Q: What does r²SCAN+D3(BJ)-ATM give for K$_{3}$TaO$_{8}$ in I$\bar{4}$2m?
A: The conventional cell volume (24 atoms) is 354.5 Å³.

Q: What does DFT-r2SCAN give for NiPdGa in Cm?
A: The volume of the unit cell is 157.2 Å³, the number of atoms in the cell is 12 and the volume per atom is 13.10 Å³.

Q: What does DFT-PBEsol give for CO$_{2}$ in C2?
A: The cell volume V (24 atoms) is 220.0 Å³.

Task: estimate the DFT-r2SCAN result for Lu$_{8}$Y$_{7}$FeO$_{16}$(O$_{2}$)$_{8}$ in Cm.
Answer: volume of the conventional unit cell (Z = 2) 1180 Å³ and volume per atom 12.29 Å³

Q: What does PET-MAD-S 1.6 (machine-learned potential) give for CaPtAl in P4/nmm?
A: The cell volume (Z = 2) is 126.8 Å³.

Q: What does DFT (LDA) give for MoSi2-type Ti$_{2}$Pd?
A: The volume of the conventional unit cell (Z = 2) is 90.45 Å³.

Q: What does HSE06+D3 give for C3H12GaN in R3m?
A: The unit cell volume (hexagonal axes, Z = 3) is 476.4 Å³.

Task: estimate the PET-OMat-S (machine-learned potential) result for HfZr$_{2}$C$_{3}$ in P$\bar{3}$m1.
Answer: volume of the conventional unit cell (Z = 1) 77.27 Å³

Q: What does DFT-r2SCAN give for cubic CsGeBr3 in Pm-3m?
A: The conventional cell volume (Z = 1) is 169.2 Å³ and the volume per atom is 33.85 Å³.

Q: What does r²SCAN+U give for inverse trirutile V$_{2}$WO$_{6}$?
A: The unit-cell volume (Z = 2) is 191.9 Å³.

Q: What does r²SCAN+D4 give for SbTe in R$\bar{3}$m?
A: The unit-cell volume (hexagonal axes) is 1523 Å³ and the number of formula units Z is 24.

Q: What does DFT-PBEsol give for MgAl in P4/mmm?
A: The unit cell volume (Z = 1) is 37.78 Å³.

Q: What does DFT-r2SCAN give for CsRbGaAlSe$_{4}$ in C2?
A: The cell volume V (16 atoms) is 537.8 Å³.

Q: What does DFT-r2SCAN give for Fr$_{2}$TlInBr$_{6}$ in Fm$\bar{3}$m?
A: The volume of the conventional unit cell is 1588 Å³, the number of atoms in the cell is 40 and the volume per atom is 39.69 Å³.

Q: What does r²SCAN+rVV10 give for AgMgGaSe$_{3}$ in C222$_{1}$?
A: The cell volume V (24 atoms) is 598.6 Å³ and the volume per atom is 24.94 Å³.

Task: estimate the DFT-r2SCAN result for Ba$_{2}$EuReO$_{6}$ in I4/m.
Answer: unit cell volume 306.2 Å³ and number of atoms in the cell 20

Q: What does DFT-r2SCAN give for La$_{2}$RuZn$_{6}$ in C2/m?
A: The unit cell volume is 348.8 Å³ and the number of atoms in the cell is 18.

Q: What does r²SCAN0 give for Pd2HfGa in Fm-3m?
A: The volume of the unit cell (Z = 4) is 256.6 Å³ and the volume per atom is 16.04 Å³.

Q: What does DFT-r2SCAN give for LaYSb$_{2}$B$_{2}$N$_{2}$ in P4mm?
A: The unit cell volume is 153.0 Å³ and the number of atoms in the cell is 8.

Task: estimate the BEEF-vdW result for ErScNi in Pnma.
Answer: volume of the conventional unit cell 250.1 Å³ and number of atoms in the cell 12

Q: What does MACE-MPA-0 (machine-learned potential) give for Na$_{2}$PbO$_{2}$ in P2$_{1}$2$_{1}$2$_{1}$?
A: The unit cell volume is 357.4 Å³, the number of formula units Z is 4 and the volume per atom is 17.87 Å³.

Q: What does DFT-HSE06 give for TaCo$_{2}$Ni in P4/mmm?
A: The unit-cell volume (Z = 1) is 48.30 Å³.

Q: What does PET-OMAD-S (machine-learned potential) give for Ru2CuAl in Pmn21?
A: The cell volume is 103.9 Å³, the number of atoms in the cell is 8 and the volume per atom is 12.98 Å³.

Q: What does DFT-PBEsol give for InB$_{3}$N$_{3}$Sb in Cm?
A: The cell volume V (Z = 2) is 256.3 Å³ and the volume per atom is 16.02 Å³.

Q: What does DFT-r2SCAN give for MnIrCuGa in F-43m?
A: The cell volume V (Z = 4) is 214.7 Å³.

Task: estimate the DFT-PBE result for fcc Ir in Fm-3m.
Answer: cell volume 58.05 Å³, number of atoms in the cell 4 and volume per atom 14.51 Å³

Q: What does DFT-PBEsol give for half-Heusler CoMnSb?
A: The unit-cell volume is 187.9 Å³ and the number of formula units Z is 4.

Q: What does DFT-PBEsol give for B1 ZrC?
A: The unit-cell volume is 101.5 Å³ and the number of atoms in the cell is 8.

Task: estimate the DFT-PBE result for Tl$_{3}$CdCl$_{5}$ in I4/mcm.
Answer: volume of the conventional unit cell (36 atoms) 1134 Å³

Task: estimate the DFT-r2SCAN result for La3ZnO6 in Cmc21.
Answer: unit cell volume 637.6 Å³ and number of formula units Z 4

Q: What does DFT-PBEsol give for lithium niobite (LiNbO$_{2}$)?
A: The volume of the unit cell is 75.22 Å³ and the number of formula units Z is 2.

Q: What does optB88-vdW give for SrCd$_{4}$Ge$_{3}$ in P4/mmm?
A: The cell volume (Z = 1) is 197.0 Å³ and the volume per atom is 24.62 Å³.